Task: give the experimental result for Au (Fm-3m, fcc, adiabatic, 293 K).
Answer: bulk modulus 173 GPa

Task: give the experimental result for KF (Fm-3m, rock salt, from stiffness constants).
Answer: bulk modulus 31.87 GPa